Simulation summary

PBE+U run on CsGdF4 in Pnma finished: unit cell volume = 415.2 Å³, number of formula units Z = 4, volume per atom = 17.30 Å³
r2SCAN+D3(BJ) run on TiVPtSe6 in Cm finished: volume of the conventional unit cell (Z = 2) = 385.1 Å³
PBE+U run on Co2Rh3LiO8 in No. 160 finished: unit cell volume (hexagonal axes, Z = 3) = 454.4 Å³
r2SCAN+U run on NiMgKF6 in No. 131 finished: unit-cell volume = 237.4 Å³, number of formula units Z = 2, volume per atom = 13.19 Å³
r2SCAN+D4 run on AgGa2AsSe2 in I-4m2 finished: cell volume = 286.9 Å³, number of formula units Z = 2, volume per atom = 23.90 Å³
GGA-PBEsol run on ZnPb4TeSe4 in No. 87 finished: cell volume (20 atoms) = 547.4 Å³
HSE run on Ir8W in No. 139 finished: cell volume V (Z = 2) = 254.7 Å³, volume per atom = 14.15 Å³
PET-MAD-S 1.6 (machine-learned potential) run on AlZr2Ti in No. 139 finished: volume of the conventional unit cell (Z = 2) = 157.5 Å³, volume per atom = 19.68 Å³